PBE0 predicts that Ca on Al's site next to La on Al's site in alpha-Al2O3 (R-3c) (remark: the host may rearrange around Ca_Al–La_Al(+1)) has a (+2/+1) charge transition level above the VBM of 0.77 eV and a (+1/0) charge transition level above the VBM of 1.10 eV.

r²SCAN gives NiRhPd4 (C2/m) a rigidity modulus of 72.8 GPa, a tensile modulus of 194 GPa, a Poisson ratio (ν) of 0.33, a crystallographic density Dx of 11.4 g/cm3, a bulk modulus (K) of 188 GPa and a universal anisotropy of 0.90.

r²SCAN predicts that monoclinic Ta3O6N (Cm) has a max. electronic part of the linear EO coefficient r of 0.58 pm/V.

mBJ predicts that tetragonal ZrSnSi2O8 (I-4) ((001) in-plane biaxial strain of -1.5%) has an electron effective mass m* of 0.63 m0.

r²SCAN predicts that tetragonal SrMg2In9 (P4/mmm) has a CIELAB lightness L* of 94, a CIELAB red-green coordinate a* of 0.00, a CIELAB b* of 2 and a C* of 2.

r²SCAN with HSE06 band edges gives Nd on Zn's site in K2Zn(H2P2O7)2·2H2O (P-1) (in the growth that favours it most) a formation energy E_f of the defect with charge +1 for a Fermi level at the top of the valence band of -1.26 eV, a formation energy E_f of the defect with charge 0 for a Fermi level at the top of the valence band of 4.67 eV, a formation energy E_f of the defect with charge -1 for a Fermi level at the top of the valence band of 8.94 eV and a formation energy E_f of the defect with charge -2 for a Fermi level at the top of the valence band of 16.43 eV.

r²SCAN predicts that monoclinic Hf3Ni3PdAs4 (Pm) has an elastic tensor component C11 of 204 GPa, an elastic tensor component C12 of 101 GPa, an elastic tensor component C13 of 97.1 GPa, an elastic tensor component C22 of 225 GPa, an elastic tensor component C23 of 113 GPa and an elastic tensor component C33 of 262 GPa.

r²SCAN predicts that NbRuB3 (Cmcm) has a magnetic moment per atom of 0.00 μ_B/atom.